DFT results

DFT-r2SCAN predicts that TeSO5 (space group P-1, no. 2) has a volume per atom of 13.8 Å3/atom.

DFT-r2SCAN gives Th2N2Te (space group I4/mmm, no. 139) a volumetric mass density of 9.28 g cm⁻³, an energy above the convex hull of competing phases of -368 meV atom⁻¹ and an E_coh of 6.83 eV per atom. As measured, it has a density of 9.44 g/cm³ ((Na0.25Bi0.75)2O2Cl type, X-ray density).

DFT-HSE06 gives an O dopant on a S site (next to 1 Cd and 3 Mo) in Chevrel phase Mo6CdS8 (substitution level 1/16) a substitutional energy of -0.62 eV.

DFT-r2SCAN predicts that ZrTiC (space group Imma, no. 74) (spin-orbit: if heavy) has a minimum over directions of the phonon-limited resistivity ρ at room temperature (r2SCAN, with SOC correction if any) of 35.87 μΩ cm, a r2SCAN electrical resistivity anisotropy ratio (max/min, including any SOC correction) of 1.91, a phonon contribution to the resistivity at 77 K from Ziman's formula with the r2SCAN functional and any spin-orbit coupling (SOC) correction of 4.51 μΩ cm, a temperature coefficient of the phonon-limited resistivity at room temperature of 0.428 % per K, a Drude momentum relaxation time of electrons at room temperature in r2SCAN, with any spin-orbit coupling correction included of 27.0 fs and an unscreened free-carrier plasma energy (r2SCAN meta-GGA, any SOC correction included) of 1.97 eV.